Formula & Symmetry & Theory & Result \\
\hline
Ni3Sn-type Ni$_{3}$Zr & - & GGA-PBEsol & unit cell volume (Z = 2) 101.0 Å³ \\
γ-Ge$_{3}$N$_{4}$ & Fd-3m, cubic & GGA-PBEsol & unit cell volume 557.4 Å³; number of atoms in the cell 56 \\
Al2TeSe4 & I4/m & GGA-PBEsol & cell volume 351.2 Å³; number of formula units Z 2; volume per atom 25.09 Å³ \\
NaInO & P4/mmm, tetragonal & MACE-MPA-0 (machine-learned potential) & volume of the unit cell (3 atoms) 50.21 Å³ \\
Sc3Fe4AlGe & I212121 & r²SCAN & unit cell volume (36 atoms) 556.9 Å³; volume per atom 15.47 Å³ \\
PdFe & Cmmm, orthorhombic & r²SCAN & cell volume V (Z = 10) 274.8 Å³ \\
Os$_{4}$NdB$_{4}$ & P4$_{2}$/n, tetragonal & r²SCAN & unit cell volume 229.9 Å³; number of atoms in the cell 18; volume per atom 12.77 Å³ \\
Ni$_{7}$W & Fm-3m, cubic & SevenNet-0 (machine-learned potential) & volume of the unit cell 369.8 Å³; number of atoms in the cell 32 \\
Zn$_{2}$SSe & P4/mmm, tetragonal & GGA-PBEsol & unit cell volume 69.23 Å³; number of formula units Z 1 \\
ZnCaSe$_{2}$ & R-3m, rhombohedral & SG4 & unit cell volume (hexagonal axes, 12 atoms) 259.4 Å³ \\
Rb$_{3}$As$_{9}$P$_{2}$ & Pbcn, orthorhombic & r²SCAN+rVV10 & volume of the conventional unit cell 1786 Å³; number of atoms in the cell 56 \\
IrTeF7 & Cmmm & r²SCAN+rVV10 & unit cell volume 271.6 Å³; number of atoms in the cell 18 \\
CoAg & Pm-3m & PET-OMat-S (machine-learned potential) & cell volume V 28.88 Å³; number of formula units Z 1 \\
MgSrSe$_{4}$ & I222, orthorhombic & r²SCAN & unit cell volume 312.6 Å³; number of atoms in the cell 12 \\
FeRh4Ge3 & P4/mmm & GGA-PBEsol & unit-cell volume (8 atoms) 109.3 Å³ \\
Hf2TaB6 & P6/mmm & r²SCAN & cell volume V 86.31 Å³; number of formula units Z 1 \\
PtNa$_{2}$Cl$_{6}$ & R-3, rhombohedral & r²SCAN+rVV10 & cell volume (hexagonal axes) 625.9 Å³; number of atoms in the cell 27 \\
ZnCdSSe & R3m, rhombohedral & HSE & cell volume V (hexagonal axes) 582.4 Å³; number of formula units Z 6 \\
HfSc$_{4}$GeSi$_{2}$O$_{14}$ & Cm, monoclinic & r²SCAN & cell volume V (Z = 2) 550.7 Å³ \\
AuNaC$_{2}$ & P4/mmm, tetragonal & SOGGA & volume of the conventional unit cell (Z = 1) 70.84 Å³; volume per atom 17.71 Å³ \\
CdHgSSe & R3m & GGA-PBE & volume of the unit cell (hexagonal axes) 339.3 Å³; number of formula units Z 3 \\
MoMgN$_{2}$ & P-6m2, hexagonal & r²SCAN & unit cell volume 160.0 Å³; number of formula units Z 4 \\
BaNb2O6 & C2/m & vdW-DF-C09 & volume of the unit cell (Z = 2) 276.9 Å³ \\
HfSi2PoO8 & I-4 & r²SCAN & unit cell volume 249.4 Å³; number of atoms in the cell 24; volume per atom 10.39 Å³ \\
TaTlF$_{8}$ & Amm2, orthorhombic & GGA-PBEsol & unit cell volume (20 atoms) 274.8 Å³; volume per atom 13.74 Å³ \\
Co3Ni3P2S & P-62m & r²SCAN & conventional cell volume (9 atoms) 95.67 Å³ \\
Nb$_{4}$RbO$_{10}$ & C2/m, monoclinic & r²SCAN & unit-cell volume 509.4 Å³; number of formula units Z 2 \\
K$_{3}$DyAs$_{2}$O$_{8}$ & P-3m1, trigonal & HSE & cell volume V (14 atoms) 227.2 Å³ \\
HfSe$_{2}$ & Pbca, orthorhombic & GGA-PBEsol & volume of the unit cell (24 atoms) 524.3 Å³ \\
rock-salt MgSe & Fm-3m & r²SCAN & conventional cell volume 163.1 Å³; number of atoms in the cell 8 \\
ordered Ge$_{0.25}$Si$_{0.75}$ & Cm, monoclinic & PET-OMat-S (machine-learned potential) & conventional cell volume (8 atoms) 169.1 Å³ \\
NbTiGe$_{2}$ & Cmmm, orthorhombic & PET-OMat-S (machine-learned potential) & volume of the unit cell 134.1 Å³; number of formula units Z 2; volume per atom 16.76 Å³ \\